Calculated properties

AgCuAu$_{2}$Sn$_{2}$ (space group Immm, orthorhombic) / PBEsol / cell volume (12 atoms) 224.8 Å³
KNaSb2O6 (space group R3) / SevenNet-0 (machine-learned potential) / cell volume (hexagonal axes) 462.2 Å³ / number of atoms in the cell 30
Bi2Sb2S3Te2Se (space group Cm) / SevenNet-l3i5+D3(BJ) (machine-learned potential) / cell volume (20 atoms) 532.5 Å³
zinc-blende cobalt monoxide / PBE / cell volume 90.08 Å³ / number of formula units Z 4
W2Mo2N3 (space group R3m) / PBEsol / cell volume (hexagonal axes) 227.0 Å³ / number of formula units Z 3
BaZrO$_{2}$F$_{2}$ (space group R3m, rhombohedral) / PBE / cell volume (hexagonal axes, Z = 3) 269.7 Å³
arsenolite (arsenic(III) oxide) (space group Fd$\bar{3}$m, cubic) / r2SCAN / cell volume 1412 Å³ / number of atoms in the cell 80
ordered In$_{0.25}$Ga$_{0.75}$P (space group Pm, monoclinic) / LDA / cell volume (8 atoms) 169.1 Å³
Sn$_{5}$Ge$_{4}$Pb$_{3}$ (space group Cm, monoclinic) / PET-OMat-S (machine-learned potential) / cell volume (Z = 2) 812.7 Å³
15R-ZnS (space group R3m) / PET-OMat-S (machine-learned potential) / cell volume (hexagonal axes) 606.5 Å³ / number of atoms in the cell 30 / volume per atom 20.22 Å³
Mo5RhPt2 (space group P3m1) / MACE-MPA-0 (machine-learned potential) / cell volume 124.3 Å³ / number of formula units Z 1 / volume per atom 15.53 Å³
Ca2PtAuP2 (space group Amm2) / r2SCAN / cell volume 244.9 Å³ / number of formula units Z 2
AuCuIn$_{4}$ (space group P4/mmm, tetragonal) / r2SCAN / cell volume (Z = 1) 133.2 Å³
FeRhIr (space group P3m1, trigonal) / r2SCAN / cell volume (Z = 1) 40.56 Å³ / volume per atom 13.52 Å³
h-lutetium manganite (space group P6$_{3}$cm, hexagonal) / rev-vdW-DF2 / cell volume (30 atoms) 357.0 Å³
W6Mo (space group Fmmm) / EAM (force field) / cell volume (Z = 4) 443.7 Å³
NaYSi2O4(OH)4 (space group I-4) / r2SCAN+rVV10 / cell volume 294.7 Å³ / number of atoms in the cell 32
Cs$_{6}$NaSbTe (space group P$\bar{6}$, hexagonal) / r2SCAN / cell volume (9 atoms) 553.0 Å³
Mg3Ti4Mo2N9 (space group I41/a) / r2SCAN / cell volume (144 atoms) 1392 Å³
TaVO$_{4}$ (space group I4$_{1}$md, tetragonal) / PBE / cell volume (Z = 4) 268.8 Å³
Al$_{2}$TeO$_{6}$ (space group P$\bar{3}$1m, trigonal) / HSE06 / cell volume 82.64 Å³ / number of formula units Z 1
Y$_{3}$Sb$_{2}$Te (space group I4/mmm, tetragonal) / r2SCAN / cell volume (Z = 2) 356.4 Å³ / volume per atom 29.70 Å³
LiCu$_{2}$TaSe$_{2}$S$_{2}$ (space group P2, monoclinic) / WC / cell volume 189.4 Å³ / number of formula units Z 1
NbRh$_{2}$Al (space group P4/mmm, tetragonal) / PBEsol / cell volume (Z = 1) 56.89 Å³
HfZr$_{3}$Fe$_{4}$Cu$_{2}$ (space group P1, triclinic) / r2SCAN+rVV10 / cell volume 151.6 Å³ / number of formula units Z 1 / volume per atom 15.16 Å³
InAlN$_{2}$ (space group R$\bar{3}$m, rhombohedral) / PBE / cell volume (hexagonal axes) 128.4 Å³ / number of formula units Z 3
PbV$_{2}$(P$_{2}$O$_{7}$)$_{2}$ (space group P$\bar{1}$, triclinic) / r2SCAN+U / cell volume 261.4 Å³ / number of formula units Z 1
Na$_{3}$ErCl$_{6}$ (space group P2$_{1}$/c, monoclinic) / CHGNet 0.3.0 (machine-learned potential) / cell volume 516.8 Å³ / number of atoms in the cell 20
Li$_{2}$CoSi$_{3}$ (space group P6$_{3}$/mmc, hexagonal) / r2SCAN / cell volume 156.2 Å³ / number of formula units Z 2
Bi$_{12}$GeO$_{20}$ (space group I23, cubic) / RPBE / cell volume (Z = 2) 1162 Å³
WCuAl$_{4}$ (space group P4/mmm, tetragonal) / EAM (force field) (remark: doubtful: it relaxed to a cell whose proportions differ from the given one's by over 8%) / cell volume 115.5 Å³ / number of formula units Z 1 / volume per atom 19.25 Å³
τ-boride Nb$_{2}$Co$_{21}$B$_{6}$ / r2SCAN / cell volume (Z = 4) 1143 Å³